Computed values

## tetragonal DyBi2O4Cl in P4/mmm
hybrid DFT (HSE06) results
remark: 4f moments left out
net magnetic moment: 0.00 μB per formula unit